crystal; symmetry; system; theory; result
C₂₆H₃₆N₂O₂; P1̄, triclinic; -; r2SCAN+rVV10; bulk modulus K 13 GPa
KOH·4H₂O; P2₁/c, monoclinic; -; r2SCAN with spin–orbit coupling; r2SCAN+SOC band gap 5.47 eV
W₄MoC₅; P6̄m2, hexagonal; Ta_W (site 1 of 2), 1-in-16 replacement; r²SCAN; density of states N(E) averaged over approximately E_F ± 0.4 eV 0.191 states/eV per atom
Ca₂NiMoO₆; P4/mmm, tetragonal; -; r2SCAN+U; formation enthalpy -2.33 eV per atom
Rb3MnH8; P63mc; -; r²SCAN; Mn magnetic moment 1.59 Bohr magnetons
Mg₂Cd₆S₇Se; P3m1, trigonal; -; SevenNet-0 (machine-learned potential); "isotropic shear modulus μ (Hill approximation) 14.46 GPa; Hill Young's modulus E_H 39.60 GPa; second-order elastic constant C11 69.68 GPa; second-order elastic constant C12 42.97 GPa; second-order elastic constant C13 36.74 GPa; second-order elastic constant C33 81.57 GPa"
TiWB3; Cmcm; -; r²SCAN; "titanium 3d density of states at the Fermi energy per eV per titanium atom 0.55; tungsten 5d density of states at the Fermi energy per eV per tungsten atom 0.49; boron 2p density of states at the Fermi energy per eV per boron atom 0.064"
C₁₁H₁₆O₈; P2₁, monoclinic; -; r2SCAN+rVV10 shifted to the HSE06 gap; "long-wavelength refractive index 1.61; high-frequency dielectric constant 2.59; real part of the complex refractive index at 589 nm 1.63; Δn (long-wavelength limit) 0.139; birefringence at 589 nm 0.153; reciprocal dispersive power 52"
Cu₅ZnP; P4/mmm, tetragonal; -; r²SCAN; "second-order elastic constant C11 208 GPa; second-order elastic constant C12 83.3 GPa; second-order elastic constant C13 123 GPa; second-order elastic constant C33 171 GPa; second-order elastic constant C44 65.6 GPa; second-order elastic constant C66 43.7 GPa"
CuWO₄; P1̄, triclinic; at a temperature of 300 K; r²SCAN; "intragranular κ_lat along the a axis (grain size 100 nm) 3.3 W/mK; κ_L along b in a single 100 nm grain 2.9 W/mK; lattice contribution to the thermal conductivity along c within one grain of size 100 nm 3.5 W/mK"
(001)-oriented C₆H₆Cl₂FeN₂S₂ surface; C2/c, monoclinic; outermost layer S, subsurface H; r2SCAN+rVV10; on-site magnetic moment μ of the outermost Fe atoms 3.43 Bohr magnetons
InGaAs (50% In)–In₀.₁₂₅Al₀.₃₁₂₅Ga₀.₅₆₂₅As heterointerface, coherently strained to (001)-oriented In₀.₂₅Al₀.₇₅As; -; -; HSE06 with spin–orbit coupling; "conduction band offset ΔE_c (positive if lower in In₀.₅Ga₀.₅As) 0.461 eV; valence band offset ΔE_v (positive if lower in In₀.₁₂₅Al₀.₃₁₂₅Ga₀.₅₆₂₅As) 0.202 eV; calculated band gap of In₀.₅Ga₀.₅As 0.727 eV; calculated band gap of In₀.₁₂₅Al₀.₃₁₂₅Ga₀.₅₆₂₅As 1.39 eV"
Sr₃WN₄; Pmn2₁, orthorhombic; O_N, 4b position, fractional coordinates 0.2, 0.69, 0.55; HSE; "(1-/1+) defect level above the top of the valence band 2.62 eV; (1-/1+) defect level below the bottom of the conduction band 0.51 eV"
ErPt3 on GaN(0001); -; -; r²SCAN; specific interface energy γ_i 0.98 J m-2
C11b TaNi₂; -; -; r²SCAN; "Ta-site V_zz 3.95 ×10²¹ V/m²; EFG asymmetry parameter η at the Ta site 0.00; Ta NQCC (absolute value) 303 MHz; Ta NQR frequency ν_NQR (highest line) 64.8 MHz; Ni-site V_zz -2.30 ×10²¹ V/m²; EFG asymmetry parameter η at the Ni site 0.00"
AgInGa₅; P4/mmm, tetragonal; biaxial ε_∥ = -1.2%, (110) plane; HSE; V/N 20.4 Å³ per atom